Calculated properties

crystal	symmetry	theory	volume of the conventional unit cell (40 atoms) [Å³]	volume per atom [Å³]
BaCa7Mn15BeP16	P3m1	HSE06	818.8	20.47